Computed values

At the GGA-PBE level, Eu₂ZnGe₂OS₆ (P4̄2₁m, tetragonal) shows a cell volume V of 549.6 Å³, a number of formula units Z of 2 and a volume per atom of 22.90 Å³.

At the GGA-PBEsol level, BaAgO2 (Cmmm) shows a cell volume V (16 atoms) of 275.0 Å³ and a volume per atom of 17.19 Å³.

According to r²SCAN+rVV10, Mg₇TeBr₁₂ (R3̄, rhombohedral) has a cell volume V (hexagonal axes) of 1611 Å³ and a number of atoms in the cell of 60.

At the HSE level, Na2Pd3 (Immm) shows a cell volume V of 206.1 Å³ and a number of formula units Z of 2.

At the r²SCAN level, Ca₂NiH₄ (C2/c, monoclinic) shows a cell volume V of 710.1 Å³ and a number of atoms in the cell of 56.

At the r²SCAN level, Ba₅Mg (P6̄2m, hexagonal) shows a cell volume V (6 atoms) of 328.6 Å³.

According to r²SCAN, Na₃CaB₆C₆ (P312, trigonal) has a cell volume V (16 atoms) of 167.7 Å³.

According to r²SCAN, Ba6AgP2 (P-31m) has a cell volume V (9 atoms) of 438.8 Å³ and a volume per atom of 48.76 Å³.

At the r²SCAN+rVV10 level, Mn₂Sc₂Se₅ (C2/c, monoclinic) shows a cell volume V of 790.6 Å³, a number of atoms in the cell of 36 and a volume per atom of 21.96 Å³.

At the PET-MAD-S 1.6 (machine-learned potential) level, ZrSiO (P4/nmm, tetragonal) shows a cell volume V of 79.61 Å³ and a number of formula units Z of 2.

According to optPBE-vdW, Ga₄Al₂As₃Bi₃ (P3m1, trigonal) has a cell volume V of 344.2 Å³ and a number of formula units Z of 1.

At the DFT-LDA level, fluorite-type lutetium dihydride shows a cell volume V (Z = 4) of 118.3 Å³.

According to GGA-PBE, lutetium(III) nitride (Fm3̄m, cubic) has a cell volume V (Z = 4) of 108.0 Å³.

According to r²SCAN, YScZrO₅ (P1̄, triclinic) has a cell volume V of 408.0 Å³ and a number of formula units Z of 4.

According to r²SCAN, CaNiAu₅As₃ (Pmn2₁, orthorhombic) has a cell volume V (80 atoms) of 1501 Å³ and a volume per atom of 18.76 Å³.

At the r²SCAN level, MgCu2SiSSe3 (Cm) shows a cell volume V (16 atoms) of 336.5 Å³.

According to HSE, Cs₂K₂Mg₄SbAs₃ (I4mm, tetragonal) has a cell volume V of 746.2 Å³ and a number of formula units Z of 2.

At the r²SCAN level, Ca3Au2Ga9 (Immm) shows a cell volume V of 535.6 Å³ and a number of atoms in the cell of 28.

According to EAM (force field), L12 AuTi₃ has a cell volume V of 72.30 Å³, a number of atoms in the cell of 4 and a volume per atom of 18.07 Å³.

According to MACE-MPA-0 (machine-learned potential), K2Ba2AsP (P-4m2) has a cell volume V of 228.8 Å³ and a number of formula units Z of 1.

At the rVV10 level, TiMo₃S₄Se₂Te₂ (Cm, monoclinic) shows a cell volume V (24 atoms) of 514.8 Å³.

According to HSE, HfZr₃Pt₂ (P4mm, tetragonal) has a cell volume V of 118.4 Å³, a number of formula units Z of 1 and a volume per atom of 19.73 Å³.

According to PET-OMAD-S (machine-learned potential), CaIrSn₃ (I4mm, tetragonal) has a cell volume V (10 atoms) of 246.5 Å³ and a volume per atom of 24.65 Å³.

At the PET-OMAD-S (machine-learned potential) level, HfVTi₂N₄ (I4/mmm, tetragonal) (remark: not the ground state) shows a cell volume V of 154.7 Å³ and a number of atoms in the cell of 16.

According to rev-vdW-DF2, MoSSe (P-6m2) has a cell volume V of 114.7 Å³ and a number of formula units Z of 2.

According to GGA-PBEsol, cobalt monoboride (Pm3̄m, cubic) has a cell volume V of 14.80 Å³ and a number of atoms in the cell of 2.

At the GGA-PBEsol level, Heusler Rh2CuSn (Fm-3m) shows a cell volume V of 230.1 Å³, a number of formula units Z of 4 and a volume per atom of 14.38 Å³.

At the PET-OMat-S (machine-learned potential) level, RuFe₂Pt (P4/mmm, tetragonal) shows a cell volume V (Z = 1) of 52.68 Å³.

According to r²SCANh, ordered Rb₀.₅Na₀.₅ZnAs (P3̄m1, trigonal) has a cell volume V (6 atoms) of 148.8 Å³ and a volume per atom of 24.80 Å³.

According to DFT-LDA, SiSb2 (Pa-3) has a cell volume V of 284.5 Å³ and a number of formula units Z of 4.

According to HSE06+D3, elemental sulfur (Cmcm, orthorhombic) has a cell volume V (8 atoms) of 206.2 Å³ and a volume per atom of 25.78 Å³.

At the r²SCAN level, MgV₂N₃ (P6₃/mmc, hexagonal) shows a cell volume V of 106.0 Å³ and a number of atoms in the cell of 12.